According to r2SCAN+rVV10, Hg₃Cs₂Se₄ [Ibam] has a phonon contribution to the entropy (T = 50 K) of 131.4 J/(mol K), a phonon contribution to the entropy (T = 100 K) of 247.5 J/(mol K), a phonon contribution to the entropy (T = 200 K) of 388.8 J/(mol K), a phonon contribution to the entropy (T = 298 K) of 475.2 J/(mol K), a phonon contribution to the entropy (T = 600 K) of 630.9 J/(mol K) and a phonon contribution to the entropy (T = 1000 K) of 745.2 J/(mol K).

At the r²SCAN level, ZnAlCr4S8 [F-43m] shows a phonon contribution to the entropy (T = 50 K) of 17 J/(mol K), a phonon contribution to the entropy (T = 100 K) of 78 J/(mol K), a phonon contribution to the entropy (T = 200 K) of 223 J/(mol K), a phonon contribution to the entropy (T = 298 K) of 337 J/(mol K), a phonon contribution to the entropy (T = 600 K) of 564 J/(mol K) and a phonon contribution to the entropy (T = 1000 K) of 739 J/(mol K).

According to r²SCAN, aluminum trifluoride (AlF3) [Cmcm] has a phonon contribution to the entropy (T = 50 K) of 2.4 J/(mol K), a phonon contribution to the entropy (T = 100 K) of 12.4 J/(mol K), a phonon contribution to the entropy (T = 200 K) of 40.0 J/(mol K), a phonon contribution to the entropy (T = 298 K) of 66.0 J/(mol K), a phonon contribution to the entropy (T = 600 K) of 124.8 J/(mol K) and a phonon contribution to the entropy (T = 1000 K) of 173.2 J/(mol K). Experimentally, AlF3 (R-3c) has a standard entropy of 66.44 J/(mol K) (298 K).

According to r2SCAN+U, FeLi₂F₅ [C2/c] has a phonon contribution to the entropy (T = 50 K) of 9.6 J/(mol K), a phonon contribution to the entropy (T = 100 K) of 39.2 J/(mol K), a phonon contribution to the entropy (T = 200 K) of 110.4 J/(mol K), a phonon contribution to the entropy (T = 298 K) of 170.4 J/(mol K), a phonon contribution to the entropy (T = 600 K) of 296.0 J/(mol K) and a phonon contribution to the entropy (T = 1000 K) of 394.4 J/(mol K).

At the r2SCAN+rVV10 level, PBr5 [Pbcm] shows a phonon contribution to the entropy (T = 50 K) of 59.4 J/(mol K), a phonon contribution to the entropy (T = 100 K) of 123.0 J/(mol K), a phonon contribution to the entropy (T = 200 K) of 205.8 J/(mol K), a phonon contribution to the entropy (T = 298 K) of 259.8 J/(mol K), a phonon contribution to the entropy (T = 600 K) of 360.0 J/(mol K) and a phonon contribution to the entropy (T = 1000 K) of 435.6 J/(mol K).

According to r²SCAN, Sr2PdScO6 [P21/c] has a phonon contribution to the entropy (T = 50 K) of 15 J/(mol K), a phonon contribution to the entropy (T = 100 K) of 60 J/(mol K), a phonon contribution to the entropy (T = 200 K) of 151 J/(mol K), a phonon contribution to the entropy (T = 298 K) of 226 J/(mol K), a phonon contribution to the entropy (T = 600 K) of 381 J/(mol K) and a phonon contribution to the entropy (T = 1000 K) of 504 J/(mol K).

At the r²SCAN level, InAgSiS₄ [I-4] shows a phonon contribution to the entropy (T = 50 K) of 36.4 J/(mol K), a phonon contribution to the entropy (T = 100 K) of 84.7 J/(mol K), a phonon contribution to the entropy (T = 200 K) of 163.8 J/(mol K), a phonon contribution to the entropy (T = 298 K) of 221.2 J/(mol K), a phonon contribution to the entropy (T = 600 K) of 334.6 J/(mol K) and a phonon contribution to the entropy (T = 1000 K) of 422.1 J/(mol K).

At the r²SCAN level, ZnKB₃O₆ [P-1] shows a phonon contribution to the entropy (T = 50 K) of 15 J/(mol K), a phonon contribution to the entropy (T = 100 K) of 53 J/(mol K), a phonon contribution to the entropy (T = 200 K) of 121 J/(mol K), a phonon contribution to the entropy (T = 298 K) of 178 J/(mol K), a phonon contribution to the entropy (T = 600 K) of 316 J/(mol K) and a phonon contribution to the entropy (T = 1000 K) of 439 J/(mol K).

According to r²SCAN, Hf3Zn3C [Fd-3m] has a phonon contribution to the entropy (T = 50 K) of 21.0 J/(mol K), a phonon contribution to the entropy (T = 100 K) of 77.0 J/(mol K), a phonon contribution to the entropy (T = 200 K) of 165.9 J/(mol K), a phonon contribution to the entropy (T = 298 K) of 226.1 J/(mol K), a phonon contribution to the entropy (T = 600 K) of 341.6 J/(mol K) and a phonon contribution to the entropy (T = 1000 K) of 429.1 J/(mol K).

At the r2SCAN+rVV10 level, CsC3N3Se3 [C2/c] shows a phonon contribution to the entropy (T = 50 K) of 75 J/(mol K), a phonon contribution to the entropy (T = 100 K) of 153 J/(mol K), a phonon contribution to the entropy (T = 200 K) of 261 J/(mol K), a phonon contribution to the entropy (T = 298 K) of 336 J/(mol K), a phonon contribution to the entropy (T = 600 K) of 483 J/(mol K) and a phonon contribution to the entropy (T = 1000 K) of 599 J/(mol K).

At the r2SCAN+rVV10 level, SrBaTe₂ [R-3m] shows a phonon contribution to the entropy (T = 50 K) of 36.0 J/(mol K), a phonon contribution to the entropy (T = 100 K) of 87.6 J/(mol K), a phonon contribution to the entropy (T = 200 K) of 151.2 J/(mol K), a phonon contribution to the entropy (T = 298 K) of 190.0 J/(mol K), a phonon contribution to the entropy (T = 600 K) of 259.2 J/(mol K) and a phonon contribution to the entropy (T = 1000 K) of 310.0 J/(mol K).

At the r²SCAN level, SrZnAsO [P-3m1] shows a phonon contribution to the entropy (T = 50 K) of 10.8 J/(mol K), a phonon contribution to the entropy (T = 100 K) of 38.0 J/(mol K), a phonon contribution to the entropy (T = 200 K) of 86.0 J/(mol K), a phonon contribution to the entropy (T = 298 K) of 120.8 J/(mol K), a phonon contribution to the entropy (T = 600 K) of 187.2 J/(mol K) and a phonon contribution to the entropy (T = 1000 K) of 237.2 J/(mol K).

According to r2SCAN+rVV10, MnCa₅Se₆ [C2/m] has a phonon contribution to the entropy (T = 50 K) of 42 J/(mol K), a phonon contribution to the entropy (T = 100 K) of 148 J/(mol K), a phonon contribution to the entropy (T = 200 K) of 314 J/(mol K), a phonon contribution to the entropy (T = 298 K) of 426 J/(mol K), a phonon contribution to the entropy (T = 600 K) of 630 J/(mol K) and a phonon contribution to the entropy (T = 1000 K) of 781 J/(mol K).

According to r2SCAN+U, Sr3Cr2Ge3O12 [Ia-3d] has a phonon contribution to the entropy (T = 50 K) of 16 J/(mol K), a phonon contribution to the entropy (T = 100 K) of 76 J/(mol K), a phonon contribution to the entropy (T = 200 K) of 224 J/(mol K), a phonon contribution to the entropy (T = 298 K) of 358 J/(mol K), a phonon contribution to the entropy (T = 600 K) of 654 J/(mol K) and a phonon contribution to the entropy (T = 1000 K) of 894 J/(mol K).

At the r²SCAN level, C2HN3 [Cmc21] shows a phonon contribution to the entropy (T = 50 K) of 0.0 J/(mol K), a phonon contribution to the entropy (T = 100 K) of 1.2 J/(mol K), a phonon contribution to the entropy (T = 200 K) of 9.6 J/(mol K), a phonon contribution to the entropy (T = 298 K) of 24.0 J/(mol K), a phonon contribution to the entropy (T = 600 K) of 75.0 J/(mol K) and a phonon contribution to the entropy (T = 1000 K) of 132.6 J/(mol K).

At the r²SCAN level, TaZr₅Si₄ [P4/m] shows a phonon contribution to the entropy (T = 50 K) of 13 J/(mol K), a phonon contribution to the entropy (T = 100 K) of 65 J/(mol K), a phonon contribution to the entropy (T = 200 K) of 176 J/(mol K), a phonon contribution to the entropy (T = 298 K) of 260 J/(mol K), a phonon contribution to the entropy (T = 600 K) of 424 J/(mol K) and a phonon contribution to the entropy (T = 1000 K) of 549 J/(mol K).

At the r2SCAN+rVV10 level, Mg₂Ba₃Sb₄ [C2/m] shows a phonon contribution to the entropy (T = 50 K) of 71.1 J/(mol K), a phonon contribution to the entropy (T = 100 K) of 171.9 J/(mol K), a phonon contribution to the entropy (T = 200 K) of 307.8 J/(mol K), a phonon contribution to the entropy (T = 298 K) of 392.4 J/(mol K), a phonon contribution to the entropy (T = 600 K) of 547.2 J/(mol K) and a phonon contribution to the entropy (T = 1000 K) of 661.5 J/(mol K).

According to r²SCAN, AgYSe₂ [P2₁2₁2₁] has a phonon contribution to the entropy (T = 50 K) of 30.0 J/(mol K), a phonon contribution to the entropy (T = 100 K) of 72.8 J/(mol K), a phonon contribution to the entropy (T = 200 K) of 132.8 J/(mol K), a phonon contribution to the entropy (T = 298 K) of 170.8 J/(mol K), a phonon contribution to the entropy (T = 600 K) of 239.2 J/(mol K) and a phonon contribution to the entropy (T = 1000 K) of 290.0 J/(mol K).

At the r²SCAN level, ZnCd₃O₄ [P-43m] shows a phonon contribution to the entropy (T = 50 K) of 32.0 J/(mol K), a phonon contribution to the entropy (T = 100 K) of 80.0 J/(mol K), a phonon contribution to the entropy (T = 200 K) of 159.2 J/(mol K), a phonon contribution to the entropy (T = 298 K) of 221.6 J/(mol K), a phonon contribution to the entropy (T = 600 K) of 348.0 J/(mol K) and a phonon contribution to the entropy (T = 1000 K) of 447.2 J/(mol K).

According to r²SCAN, VCr₃AlS₈ [R3m] has a phonon contribution to the entropy (T = 50 K) of 16 J/(mol K), a phonon contribution to the entropy (T = 100 K) of 69 J/(mol K), a phonon contribution to the entropy (T = 200 K) of 199 J/(mol K), a phonon contribution to the entropy (T = 298 K) of 304 J/(mol K), a phonon contribution to the entropy (T = 600 K) of 514 J/(mol K) and a phonon contribution to the entropy (T = 1000 K) of 675 J/(mol K).

According to r²SCAN, SnCr₃Cu₂S₈ [R-3m] has a phonon contribution to the entropy (T = 50 K) of 24 J/(mol K), a phonon contribution to the entropy (T = 100 K) of 97 J/(mol K), a phonon contribution to the entropy (T = 200 K) of 249 J/(mol K), a phonon contribution to the entropy (T = 298 K) of 367 J/(mol K), a phonon contribution to the entropy (T = 600 K) of 596 J/(mol K) and a phonon contribution to the entropy (T = 1000 K) of 771 J/(mol K).

At the r2SCAN+U+rVV10 level, vanadium tetrafluoride (VF4) [P2₁/c] shows a phonon contribution to the entropy (T = 50 K) of 9.0 J/(mol K), a phonon contribution to the entropy (T = 100 K) of 32.0 J/(mol K), a phonon contribution to the entropy (T = 200 K) of 77.0 J/(mol K), a phonon contribution to the entropy (T = 298 K) of 113.0 J/(mol K), a phonon contribution to the entropy (T = 600 K) of 189.0 J/(mol K) and a phonon contribution to the entropy (T = 1000 K) of 250.0 J/(mol K). Experimentally, VF4 (P21/c) has a standard entropy of 121.34 J/(mol K) (298 K).

According to r²SCAN, Mg2Pb [Fm-3m] has a phonon contribution to the entropy (T = 50 K) of 16.2 J/(mol K), a phonon contribution to the entropy (T = 100 K) of 42.3 J/(mol K), a phonon contribution to the entropy (T = 200 K) of 83.7 J/(mol K), a phonon contribution to the entropy (T = 298 K) of 111.3 J/(mol K), a phonon contribution to the entropy (T = 600 K) of 162.0 J/(mol K) and a phonon contribution to the entropy (T = 1000 K) of 200.1 J/(mol K). Experimentally, Mg2Pb (Fm-3m) has a standard entropy of 28.5 cal/(mol K) (298 K).

According to r²SCAN, Mg₃SiO₄F₂ [Pnma] has a phonon contribution to the entropy (T = 50 K) of 3 J/(mol K), a phonon contribution to the entropy (T = 100 K) of 23 J/(mol K), a phonon contribution to the entropy (T = 200 K) of 87 J/(mol K), a phonon contribution to the entropy (T = 298 K) of 150 J/(mol K), a phonon contribution to the entropy (T = 600 K) of 292 J/(mol K) and a phonon contribution to the entropy (T = 1000 K) of 412 J/(mol K).